r2SCAN run on tetragonal Ga2SiSe [I-42d] finished: specific heat capacity at constant volume c_V (T = 298 K) = 0.368 J g⁻¹ K⁻¹
r2SCAN run on tetragonal intermetallic InSn2 [I4/mmm] finished: bare conduction-electron plasma energy E_p = 9.71 eV, lowest principal unscreened plasma frequency = 9.35 eV, energy of the lowest plasmon mode = 12.47 eV, negative of the ratio of the real to the imaginary part of the permittivity at 633 nm = 1.5, solar absorptance at zero transmittance = 13 %, T_vis of a 10 nm film = 11 %
r2SCAN run on RaPbSi2O6 [Cmcm], at 300 K finished: κ_L ∥ b (within one 100 nm grain) = 0.77 W m⁻¹ K⁻¹
r2SCAN run on β-silver orthovanadate finished: distance to the convex hull = 37 meV atom⁻¹, cohesive energy = 4.31 eV/atom, density = 6.00 g/cm^3
r2SCAN+rVV10 with HSE06 band edges run on orthorhombic C14H10N6S4Zn [P21212], H-site vacancy, Wyckoff position 4c at (0.22, 0.22, 0.93), chemical potentials set by the host's decomposition phases finished: formation energy E_f of the defect with charge +1 for a Fermi level at the top of the valence band = 0.94 eV, formation energy E_f of the defect with charge 0 for a Fermi level at the top of the valence band = 1.65 eV, formation energy E_f of the defect with charge -1 for a Fermi level at the top of the valence band = 2.79 eV
r2SCAN run on tetragonal intermetallic La2MgCu3Zn4 [P-4m2] finished: bulk elastic modulus = 71 GPa
r2SCAN+rVV10 run on orthorhombic HfGeTe4 [Cmc21] finished: root mean square displacement (RMSD) of Hf along the crystallographic a axis at 298 K = 0.083 Å, r.m.s. amplitude of vibration of hafnium parallel to the b axis at 298 K = 0.099 Å, √⟨u_c²⟩ of Hf at 298 K = 0.088 Å, root mean square displacement (RMSD) of Ge along the crystallographic a axis at 298 K = 0.097 Å, r.m.s. amplitude of vibration of germanium parallel to the b axis at 298 K = 0.112 Å, √⟨u_c²⟩ of Ge at 298 K = 0.096 Å
r2SCAN run on monoclinic CaRh3P2 (calcium rhodium phosphide) [C2/m] finished: average Bader volume per Ca atom = 12.1 Å3, average Bader volume per Rh atom = 16.5 Å3, average Bader volume per P atom = 15.4 Å3